First-principles data

At the GGA-PBEsol level, MoP₂ (molybdenum diphosphide) (C2/m) shows a unit-cell volume of 171.5 Å³ and a number of formula units Z of 4.

According to r2SCAN meta-GGA, Pb₂Hg₂Ba (I4/mmm) has a unit-cell volume (10 atoms) of 317.4 Å³.